Calculated properties

Crystal & Space group & Theory & Remark & Total magnetic moment per formula unit [μB] \\
\hline
monoclinic Ag$_{3}$V$_{4}$Ba$_{3}$ & No. 12 & r2SCAN & the magnetic order is undecided & 3.48 \\
tetragonal GaZnTi$_{6}$ & No. 123 & r2SCAN & - & 0.00 \\
monoclinic VLaOSe$_{2}$ & No. 12 & r2SCAN & - & 0.00 \\
monoclinic CrTiLi$_{4}$O$_{6}$ & No. 5 & r2SCAN & - & 2.00 \\
BaNiGaF7 & C2/c & PBE+U & another spin order may be lower & 2.0 \\
Cs2IrClBr5 & I4mm & LDA & another spin order may be lower & 0.93 \\
orthorhombic Mn$_{2}$Lu & No. 63 & r2SCAN & - & 6.20 \\
hexagonal HgI$_{2}$ (mercuric iodide) & No. 194 & optB86b-vdW & - & 0.00 \\
RbZrF5 & P4/mmm & HSE06 & - & 0.00 \\
hexagonal PdCo$_{3}$Sc$_{2}$ & No. 194 & r2SCAN & - & 3.29 \\
orthorhombic NiP$_{2}$ (nickel diphosphide) & No. 62 & r2SCAN & - & 0.00 \\
trigonal VZrI$_{6}$ & No. 162 & PBEsol+SOC & not the ground state & 2.88 \\
rhombohedral AlCrF$_{6}$ & No. 148 & HSE06 & - & 3.00 \\
rhombohedral Pt$_{3}$Ca$_{2}$Si & No. 166 & r2SCAN & - & 0.00 \\
Ir2MnSn & Cmmm & r2SCAN & - & 0.00 \\
cubic Pt$_{4}$Gd$_{3}$Ge$_{4}$ & No. 217 & PBE+U & another spin order may be lower & 21.88 \\
cubic AlTiIrTa & No. 216 & PBEsol & not the ground state & 2.36 \\
TaGe & Pnma & r2SCAN & - & 0.00 \\
Ba2UMnS4O2 & I4/mmm & PBEsol+SOC & another spin order may be lower & 4.95 \\
Mg2Sn & I4/mmm & PBE & - & 0.00 \\
monoclinic CoLi$_{2}$O$_{3}$ & No. 12 & r2SCAN+U & - & 0.00 \\
Cd2CuC10N4O8H14Cl4 & P-1 & r2SCAN & - & 1.00 \\
tetragonal Cu$_{2}$NiCo & No. 119 & MS-B86bl & another spin order may be lower & 2.45 \\
tetragonal Lu$_{4}$Te$_{5}$ & No. 87 & r2SCAN & - & 0.00 \\
rhombohedral MoZnF$_{6}$ & No. 148 & r2SCAN & - & 2.0 \\
tetragonal HgICl & No. 119 & HSE06+D3 & - & 0.00 \\
cubic SRO & - & MS2 & - & 2.00 \\
trigonal MnCd$_{2}$I$_{6}$ & No. 162 & optPBE-vdW & other calculations of this phase find no net moment & 5.00 \\
monoclinic Zr$_{11}$YN$_{16}$ & No. 6 & r2SCAN & - & 0.00 \\
orthorhombic Sn$_{2}$Pd$_{3}$ & No. 62 & PBE & - & 0.00 \\
Er3InO & Pm-3m & WC & another spin order may be lower & 7.14 \\
orthorhombic LiPO$_{3}$ (lithium metaphosphate) & No. 72 & HSE06 & - & 0.00 \\